Crystal & Space group & Functional & Result \\
\hline
monoclinic AuAgS$_{4}$ & P2/c & PET-OMAD-S (machine-learned potential) & unit cell volume 235.0 Å³; number of formula units Z 2 \\
Si3Ge5 & P3m1 & GGA-PBE & unit cell volume (8 atoms) 179.9 Å³ \\
orthorhombic LuVO$_{3}$ & Fddd & r2SCAN+U & unit cell volume 1004 Å³; number of atoms in the cell 80 \\
rhombohedral Y$_{2}$Sc$_{2}$AlN$_{5}$ & R3m & GGA-PBEsol & unit cell volume (hexagonal axes) 354.9 Å³; number of atoms in the cell 30 \\
tetragonal Cs$_{2}$SrCaBi$_{2}$ & P$\bar{4}$m2 & r2SCAN+rVV10 & unit cell volume 280.9 Å³; number of formula units Z 1 \\
tau-AlMn & P4/mmm & GGA-PBEsol & unit cell volume (2 atoms) 25.86 Å³ \\
tetragonal Zr$_{4}$GeSi & P4/mcc & GGA-PBEsol & unit cell volume 229.8 Å³; number of atoms in the cell 12 \\
monoclinic Sn$_{3}$Si$_{5}$ & Pm & GFN1-xTB (tight binding) & unit cell volume 203.8 Å³; number of formula units Z 1 \\